Computed values

## CH$_{4}$N$_{4}$O$_{2}$ (space group Fdd2)
r2SCAN+rVV10 results
electron density-of-states effective mass: 7.8 m_0
N$_{c}$ at room temperature: 5.4e+20 cm⁻³
energy of the next conduction band above the lowest one: 0.00 eV
hole effective mass m$_{h}$*: 4.8 m_0
density of states effective mass of holes: 5.3 m_0
effective valence band density of states (300 K): 3e+20 cm⁻³

## Ag$_{3}$BiSe$_{3}$ (space group R3c)
r2SCAN+rVV10 results
electron density-of-states effective mass: 1.4 m_0
N$_{c}$ at room temperature: 4.1e+19 cm⁻³
energy of the next conduction band above the lowest one: 0.27 eV
hole effective mass m$_{h}$*: 0.37 m_0
density of states effective mass of holes: 0.38 m_0
effective valence band density of states (300 K): 5.8e+18 cm⁻³

## MgPaF6 (space group I4/m)
DFT (r2SCAN) results
electron density-of-states effective mass: 18 m_0
N$_{c}$ at room temperature: 1.9e+21 cm⁻³
energy of the next same-spin conduction band above the lowest conduction band: 0.00 eV
energy separation to the opposite-spin conduction band minimum: 0.10 eV
density of states effective mass of holes: 34 m_0
effective valence band density of states (300 K): 5e+21 cm⁻³

## BaSr$_{3}$Bi$_{4}$O$_{12}$ (space group P1)
DFT (r2SCAN) results
electron density-of-states effective mass: 0.41 m_0
N$_{c}$ at room temperature: 6.7e+18 cm⁻³
energy of the next conduction band above the lowest one: 0.08 eV
hole effective mass m$_{h}$*: 1.1 m_0
density of states effective mass of holes: 3.0 m_0
effective valence band density of states (300 K): 1.3e+20 cm⁻³